First-principles data

r2SCAN meta-GGA run on V₄SiC₂ in Cmcm finished: interband ε2 (0.5 eV) = 95, interband ε2 (0.75 eV) = 50, interband ε2 (1 eV) = 33, interband ε2 (1.25 eV) = 36, interband ε2 (1.5 eV) = 36, interband ε2 (2 eV) = 22
HSE06 hybrid DFT run on Ag₂MnAlS₄ in I4̄ finished: computed gap of one spin = 3.70 eV
HSE06 hybrid DFT run on SrSiN2 in P21/c finished: electronic permittivity = 4.27, refractive index = 2.07, birefringence = 0.047, reflectance below the gap = 0.121, electronic polarisability = 6.86 Å³ per formula unit
EAM (force field) run on Cu₂Al₇ in P3̄1m finished: elastic constant C44 = 33.46 GPa, Poisson's ratio (Hill average) = 0.334, longitudinal speed of sound in a polycrystal = 6.235 km/s, transverse speed of sound in a polycrystal = 3.110 km/s, elastic Debye temperature = 415.4 K
r2SCAN+rVV10 run on ScSe2S in Cmcm finished: plasma frequency = 7.33 eV, rms Fermi velocity = 17.2 ×10⁵ m/s, resistivity times mean free path = 15.7 ×10⁻¹⁶ Ω m², lowest plasma frequency = 0.38 eV, highest plasma frequency = 9.01 eV, resistivity times mean free path along best axis = 10.4 ×10⁻¹⁶ Ω m²
r2SCAN meta-GGA run on Y2RhIrAl4 in Amm2 finished: resistivity times mean free path along worst axis = 17.6 ×10⁻¹⁶ Ω m²
r2SCAN meta-GGA run on Lu₃Y₅O₁₂ in P1 finished: energy above hull = 2 meV/atom, cohesive energy = 7.25 eV/atom, density = 6.64 g/cm³
r2SCAN+rVV10 run on FrNa₂AsS₄ in I4̄2m finished: energy above hull = 30 meV/atom, density = 3.44 g/cm³, formation energy with spin-orbit coupling = -0.944 eV/atom